First-principles data

Crystal	Symmetry	System	Theory	Result	measured
Al16Ba8O31	P312	-	r²SCAN	mass density 4.06 g/cm^3; energy relative to competing phases 15 meV atom⁻¹; atomization energy per atom 6.21 eV/atom	-
Ga4La5	C2/m	-	r²SCAN	mass density 6.278 g/cm^3; mean nearest-neighbour distance 2.950 Å; unit-cell edge length a 11.29 Å; cell length b 4.745 Å; lattice constant c 10.73 Å; β (conventional cell) 116.4 deg	-
CoIrW2	P4/mmm	-	r²SCAN	mass density 18.47 g/cm^3; mean nearest-neighbour distance 2.650 Å; unit-cell edge length a 2.712 Å; lattice constant c 7.563 Å; average of the 12 shortest interatomic distances from the Co site 2.656 Å	-
Al0.46Si0.45Ta0.09O1.81 glass	-	-	a learned potential	ρ 2.982 g/cm^3; number density 71.849 atoms/nm³; ⟨CN_cation⟩ 4.233	-
FeAsP	P2_12_12_1	-	r²SCAN	mass density 6.51 g/cm^3; atomization energy per atom 3.90 eV/atom	-
InAlAg2Se4	Pm	1 + 1 superlattice	r²SCAN	mass density 5.249 g/cm^3; mean nearest-neighbour distance 2.465 Å; unit-cell edge length a 6.005 Å; cell length b 4.181 Å; lattice constant c 8.485 Å; β (conventional cell) 90.11 deg	-
Tc4N	C2/m	-	r²SCAN	mass density 10.70 g/cm^3; energy relative to competing phases 135 meV atom⁻¹; atomization energy per atom 5.99 eV/atom; density of states at the Fermi energy 0.73 per eV per atom	-
alpha-VO(SO4)	P4/n	-	r²SCAN+U+rVV10	mass density 3.52 g/cm^3; energy relative to competing phases 11 meV atom⁻¹	density = 3.36 g/cm³ (α, powder, X-ray density)
V2FeBaAg2O8	P-3m1	-	r²SCAN	mass density 5.573 g/cm^3; mean nearest-neighbour distance 1.902 Å; unit-cell edge length a 5.614 Å; lattice constant c 6.973 Å; mean nearest-neighbour distance of Ag 2.305 Å	-
Ga2Mn	P4/mmm	-	r²SCAN	mass density 6.60 g/cm^3; energy relative to competing phases 19 meV atom⁻¹; atomization energy per atom 3.13 eV/atom; density of states at the Fermi energy 0.50 per eV per atom	-
W2ScN4	Pnnm	-	r²SCAN	mass density 9.80 g/cm^3; atomization energy per atom 6.63 eV/atom; density of states at the Fermi energy 0.32 per eV per atom	-
La4Ge3	I-43d	-	r²SCAN	mass density 6.19 g/cm^3; energy relative to competing phases -49 meV atom⁻¹; atomization energy per atom 4.88 eV/atom; density of states at the Fermi energy 0.03 per eV per atom	-